Calculated properties

* Y4C2TeS (space group #187): r2SCAN meta-GGA imaginary part of the dielectric constant due to interband transitions at 0.5 eV 2.2, imaginary part of the dielectric constant due to interband transitions at 0.75 eV 2.5, imaginary part of the dielectric constant due to interband transitions at 1 eV 5.0, imaginary part of the dielectric constant due to interband transitions at 1.25 eV 6.6, imaginary part of the dielectric constant due to interband transitions at 1.5 eV 6.6, imaginary part of the dielectric constant due to interband transitions at 2 eV 6.2
* In2Al2P3As (space group #115), +3% uniaxial strain along [110], other dimensions held: HSE06 hybrid DFT calculated direct band gap 1.765 eV, strain energy 7.460 meV/atom, uniaxial stress (+ tensile, − compressive) 3.353 GPa
* TiVO3 (space group #161), (10-14)-oriented surface: r2SCAN+U specific surface energy 1.6 J/m^2
* RhIrTaO6 (space group #102): HSE06 hybrid DFT calculated band gap Eg 0.9 eV